| formula | space group | method | remark | result | expt. |
|---|---|---|---|---|---|
| MgO | #166 | PBEsol | - | lowest zone-center optical phonon frequency (negative if imaginary) 58.06 cm^-1; orientation-averaged phonon thermal conductivity at 300 K 19.20 W/(m K); phonon thermal conductivity perpendicular to the c-axis at 300 K 21.64 W/(m K); κ_L,c(300 K) 14.32 W/(m K); average lattice thermal conductivity of the isotopically pure crystal at 300 K 20.86 W/(m K) | MgO (Fm-3m): thermal conductivity 37.7 W/(m K) (298 K), thermal conductivity 36 W/(m K) (approximate value); MgO (cubic, Fm-3m): thermal conductivity 36 W/(m K) |
| BaZnBi2 | #139 | r2SCAN+rVV10 | has imaginary modes; may be too low, without LO-TO splitting | maximum phonon frequency 166 cm^-1 | - |
| Ba2AgGa | P21/m | r²SCAN | - | electric field gradient V_zz at Ag -17.5 ×10²¹ V/m²; η_Q(Ag) 0.20; electric field gradient V_zz at Ga 3.20 ×10²¹ V/m²; η_Q(Ga) 0.24; modulus of the gallium nuclear quadrupole coupling e²Qq/h 13.2 MHz; maximum gallium nuclear quadrupole resonance (NQR) frequency 6.69 MHz | - |
| Hf2CuAl | #47 | r²SCAN | - | formation enthalpy -0.2 eV atom⁻¹ | - |